Computed values

monoclinic PtAgAu [C2/m] by DFT-r2SCAN → electrons per atom (filled shells, Pt 5d) 9.2, band centre from the Fermi level (filled shells, Pt 5d) -2.53 eV, electrons per atom (filled shells, Ag 4d) 9.8, band centre from the Fermi level (filled shells, Ag 4d) -4.44 eV, electrons per atom (filled shells, Au 5d) 9.7, band centre from the Fermi level (filled shells, Au 5d) -4.27 eV
Y2Te3 [P-1] by r²SCAN+rVV10 → electron mass (at 9° from the normal to the bc plane) 0.39 m_e, electron mass (at 2° from b) 0.54 m_e, electron mass (normal to the ab plane) 11 m_e